Simulation summary

CdNpI₆ in P3̄1m, No. 162 was studied in r²SCAN+rVV10, where its energy offset ΔE to the next same-spin valence band equals 0.02 eV.

FeNiZn in I4mm, No. 107 was studied in r2SCAN, where its second-order elastic constant C11 equals 287 GPa, its second-order elastic constant C12 equals 56.7 GPa, its second-order elastic constant C13 equals 130 GPa, its second-order elastic constant C33 equals 209 GPa, its second-order elastic constant C44 equals 110 GPa and its second-order elastic constant C66 equals 39.7 GPa.

Within r²SCAN+U shifted to the HSE06 gap, Cs5CaNi4F15 in P63/mmc is found to have a refractive index perpendicular to the c axis at 589 nm of 1.55 and a refractive index along the c axis at 589 nm of 1.56.

Within HSE06 with spin–orbit coupling, BeCdSn₂As₄ in I4̄, No. 82 is found to have a σ/τ at zero doping and T = 600 K of 0.0012 ×10¹⁸ per Ω m s and a σ/τ at zero doping and T = 900 K of 0.031 ×10¹⁸ per Ω m s.

Na2Ni(PO4)F in P21/c was studied in r²SCAN+U, where its saturation magnetic polarisation Js equals 0.23 T.

CsAuCl₂ in R3̄m, No. 166 was studied in r²SCAN+rVV10 shifted to the HSE06 gap, where its refractive index perpendicular to the c axis at 589 nm equals 1.53 and its refractive index along the c axis at 589 nm equals 1.68.

WRh₂Pt in Amm2, No. 38 was studied in r2SCAN, where its formation energy equals -0.27 eV atom⁻¹.

Within r2SCAN, Ca₃Mg₂Ag₆ in Im3̄m, No. 229 is found to have an unscreened plasma energy of the conduction electrons of 4.39 eV, a lowest volume plasmon energy Ep of 8.84 eV, a −ε1/ε2 at 633 nm of 2.0, a fraction of incident sunlight absorbed by an opaque specimen of 19 %, a luminous transmittance of a 10 nm thick film of 46 % and an average interband dielectric loss factor ε″ over the 800–2500 nm band of 33.

Within r2SCAN, Ru₃Ge₂ in Pnma, No. 62 is found to have a largest atomic magnetic moment of 0.69 μB, a saturation magnetic polarisation Js of 0.26 T, an abs((N_↑ − N_↓)/(N_↑ + N_↓)) at EF of 28 % and a min(E_non-FM) − EFM of 13 meV per magnetic atom.

Within r2SCAN, Ca3Si9B36C in R3m is found to have a hole effective mass mh* in the (001) plane of 0.97 m0 and an effective hole mass along the crystallographic c axis of 0.72 m0.

Mg2Ag3Au4 in C2/m was studied in r2SCAN, where its atomic volume equals 17.3 Å³ per atom.

La₈Ge₃PTe₄ in R3̄m, No. 166 was studied in r²SCAN+rVV10, where its reflectance (λ = 450 nm) equals 34 %, its reflectance (λ = 550 nm) equals 31 %, its reflectance (λ = 633 nm) equals 29 % and its reflectance (λ = 650 nm) equals 30 %.